First-principles data

We ran DFT (r2SCAN) on calcium europium molybdenum oxide (CaEu2MoO6) [P21/c, no. 14] and found that its volume of the unit cell is 268.8 Å³ and its number of formula units Z is 2.